DFT results

Q: What does hybrid DFT (HSE06) give for the Ga-Na pair (Ga_Si–Na_i) in low quartz (SiO2)?
A: The association energy (p-type limit, EF = Ev, isolated defects minus complex) is 0.22 eV, the association energy (EF = Ev + Eg/2, isolated defects minus complex) is 1.24 eV and the association energy (neutral defects, isolated defects minus complex) is 7.25 eV.

Q: What does hybrid DFT (HSE06) give for the vacancy-F pair (Va_In–F_i) in cubic In2O3 (remark: v_In–F_i(0) can rearrange into a lower defect; the host may rearrange around v_In–F_i(0); v_In–F_i can rearrange into a lower defect; F_i can rearrange into a lower defect)?
A: The association energy (Va_In× + F_i× → (Va_In-F_i)×, isolated defects minus complex) is 1.15 eV.